[r2SCAN+rVV10 shifted to the HSE06 gap] K2TlAs in P2_1/m: calculated absorption onset energy minus bandgap = 0.06 eV, E_onset (direct absorption, α = 10/μm) = 1.62 eV, 589 nm absorption coefficient due to k-conserving transitions = 39 per μm, ideal solar cell efficiency for a 0.5 μm thick absorber with direct absorption only = 28.3 %
[r2SCAN+rVV10] LaTiSb2 in P4/nmm: ρλ along the worst axis = 292 ×10⁻¹⁶ Ω m²
[r2SCAN meta-GGA] Y3Mg2Zn2 in C2/m: calculated band gap = 0.0 eV
[r2SCAN meta-GGA] IrPtSi4 in I4_1/amd: Ir 5d projected DOS at the Fermi level (states/eV per Ir atom) = 0.15, Pt 5d projected DOS at the Fermi level (states/eV per Pt atom) = 0.077, Si 3p projected DOS at the Fermi level (states/eV per Si atom) = 0.16
[r2SCAN meta-GGA] YGe2 in Cmmm, absolute temperature 300 K: median phonon mean free path for heat conduction = 5.3 nm, v_median of heat-carrying phonons = 2.0 km/s, median lifetime of heat-carrying phonons = 2.5 ps
[HSE06 hybrid DFT] AgTlVF6 in F-43m: largest atomic spin magnetic moment = 1.046 μ_B
[DFT (PBEsol)] HfZrPtN in P-6m2: wavenumber of the lowest-lying optical phonon at the Brillouin zone centre (negative if imaginary) = 52.39 cm-1
[r2SCAN meta-GGA] Y5TiN6 in C2/m: 4d orbital population per Y atom (occupied states) = 1.5, centroid of the occupied Y 4d PDOS (E_F = 0) = -3.54 eV, 3d orbital population per Ti atom (occupied states) = 2.2, centroid of the occupied Ti 3d PDOS (E_F = 0) = -3.52 eV, 2p orbital population per N atom (occupied states) = 4.2, centroid of the occupied N 2p PDOS (E_F = 0) = -3.47 eV
[r2SCAN, with independent particles] W2B in P4_2/mnm: k (film, λ = 365 nm) = 2.57, refractive index n of the film at 365 nm = 2.75
[DFT-LDA] MgSn2S3 in I4/mmm: wavenumber of the lowest-lying optical phonon at the Brillouin zone centre (negative if imaginary) = 49.72 cm-1
[r2SCAN + spin-orbit coupling] C14H23NOSi in P-1: spin splitting ΔE_VB = 0.00 meV, valence-band spin-splitting constant = 0.00 eV Å, spin-splitting energy ΔE (CB) = 0.00 meV, spin-splitting coefficient α_CB = 0.00 eV Å
[r2SCAN+U shifted to the HSE06 gap] olivine MgFeSiO4: n_a(589 nm) = 1.75, refractive index n_b at 589 nm = 1.76, n (E ∥ c, λ = 589 nm) = 1.76
[r2SCAN meta-GGA] NpNi2 in Fd-3m: V_zz(Ni) = -3.20 ×10²¹ V/m², asymmetry parameter of the electric field gradient at Ni = 0.04, unsigned quadrupole coupling constant (QCC) of Ni = 12.5 MHz, highest NQR transition frequency for Ni = 6.26 MHz
[r2SCAN with HSE06 band edges] In3GaO6 in R-3, O vacancy (V_O), 18f site at (0.02, 0.2, 0.4) (remark: further charges may be stable): emission linewidth at 300 K for hole capture by the +1 charge state = 0.51 eV
[r2SCAN meta-GGA] SrCuSbOSe2 in P21/m, at 300 K: phonon thermal conductivity in the a direction inside one 100 nm grain = 0.76 W/(m·K), phonon thermal conductivity in the b direction inside one 100 nm grain = 1.2 W/(m·K), intragrain lattice thermal conductivity along c for a grain size of 100 nm = 0.61 W/(m·K)
[r2SCAN meta-GGA] Ba5Ga2As in I4/mcm: gallium site moment = 0.06 μ_B
[r2SCAN meta-GGA] KZn(CO3)F in P-6c2: electronic dielectric constant = 2.47, vibrational part of the static dielectric constant = 4.05, real part of the refractive index = 1.57, birefringence Δn = 0.126, electronic zero-frequency reflectivity R(0) = 0.049, α_e = 7.12 Å³ per formula unit
[r2SCAN+rVV10 with HSE06 band edges] Y2ZnSe4 in Fd-3m, N on Se's site, in the growth that favours it most: formation energy at the VBM for charge state +1 = 2.26 eV, formation energy at the VBM for charge state -1 = 2.66 eV
[r2SCAN meta-GGA] W2Be17 in R-3m: volume-normalized absorption cross section of a small nanosphere in water (400–700 nm) = 16 μm²/μm³, volume-normalized absorption cross section of a small nanosphere in water (700–1350 nm) = 6.3 μm²/μm³
[DFT (PBEsol)] WMoO6 in R3m, at 2 GPa: calculated band gap = 1.8 eV
[DFT (PBEsol)] PbCl3 in Fm-3m: volume = 38 A^3/atom
[r2SCAN meta-GGA] Si in Fd-3m, Si-vacancy-assisted migration of Si-site Ga, diamond-cubic, singly negative, unpaired electrons: 2: migration barrier for 3D percolation = 1.19 eV, highest saddle-point energy for solute jumps = 0.19 eV
[SCAN+rVV10] V2Ta2Mo3 in C2/m (remark: doubtful: the cell isn't fully relaxed): ΔE_f = -0.1 eV atom⁻¹
[r2SCAN+rVV10] PoBiBr in P3m1, +1% uniaxial strain along [11-20]: E_onset (α = 10 μm⁻¹) = 1.842 eV, reflectance at 589 nm = 42.45 %, n at 589 nm = 4.577, extinction coefficient at 589 nm = 0.843, n at 193 nm = 0.675, extinction coefficient at 193 nm = 1.303
[AM05] K4InBrCl4 in Cm, under biaxial strain of +2.4% in the (001) plane, other dimensions fixed: reciprocal of the direction-averaged inverse hole effective mass = 1.090 m_e
[DFT-LDA] ZnCN2 in P6_3/mmc: m_e* = 0.45 m_e
[r2SCAN+rVV10] Sb2S3 (100) [Pnma] grown on RbO (011) [Immm]: work of separation W_sep = 0.26 J/m², closest atomic contact across the interface = 3.34 Å, interface dipole barrier = 2.19 eV
[rSCAN] Ba2AlSiP in P2_1/m: calculated band gap = 0.4 eV
[r2SCAN meta-GGA] Mg7Ni3O10 in Fdd2: ΔE_f = -2.4 eV atom⁻¹
[DD-RSH-CAM with spin-orbit coupling] MgHgSn2P4 in I-4: calculated band gap = 1.3 eV
[HSE06 hybrid DFT] NaAlCrF6 in Imma: max abs(m) in Cr atomic spheres = 3.12 μ_B
[r2SCAN meta-GGA] Pt3Al5Si in C2/c: Pt 5d projected DOS at the Fermi level (states/eV per Pt atom) = 0.17, Al 3p projected DOS at the Fermi level (states/eV per Al atom) = 0.36, Si 3p projected DOS at the Fermi level (states/eV per Si atom) = 0.35